Calculated properties

Compound & Space group & Method & Conventional cell volume [Å³] & Number of formula units Z & Volume per atom [Å³] \\
\hline
BaCa2O12SrTi4 & I4/mmm & SevenNet-0+D3(BJ) (machine-learned potential) & 479.7 & 2 & 11.99 \\